Computed values

r²SCANh predicts that Nb4NaK3O8F8 (#11) has a net magnetisation of 0.00 μB per formula unit.
r2SCAN predicts that ZrHfO (#157) has a net magnetisation of 0.00 μB per formula unit.
r2SCAN predicts that TiHfMg2N4 (#166) has a net magnetisation of 0.00 μB per formula unit.
r2SCAN predicts that Sc9GaN9 (P4/mmm) (remark: the magnetic order is undecided) has a net magnetisation of 0.28 μB per formula unit.
r2SCAN gives Y3AgCuAuTe6 (P3) a net magnetisation of 0.00 μB per formula unit.
r2SCAN gives Al4Ga2O9 (#165) a net magnetisation of 0.00 μB per formula unit.
HSEsol gives Ag2SiP2 (#122) a net magnetisation of 0.00 μB per formula unit.
r²SCAN+rVV10 predicts that YbSiBr6 (#2) (remark: the magnetic order is undecided) has a net magnetisation of 0.4 μB per formula unit.
PBEsol gives Rh7Li7B4 (#65) a net magnetisation of 0.00 μB per formula unit.
r²SCAN+rVV10 predicts that Pt4KRb (#216) has a net magnetisation of 0.00 μB per formula unit.
PBE predicts that CuV2Si4 (#63) has a net magnetisation of 0.00 μB per formula unit.
r²SCAN+rVV10 predicts that SnPbSrF6 (#63) has a net magnetisation of 0.00 μB per formula unit.